Simulation summary

Meep, on r2SCAN+U with the gap of HSE06 run on ordered Hf0.8Ti0.2O [P31m] finished: extinction ratio of the wire-grid polariser at a wavelength of 365 nm = 30.3 dB, transmission of the wire grid at 365 nm = 65 %
Meep, on r2SCAN with the gap of HSE06 run on CaMg2Sb2 [P-3m1] finished: extinction ratio of the wire-grid polariser at a wavelength of 365 nm = 52.6 dB, transmission of the wire grid at 365 nm = 55 %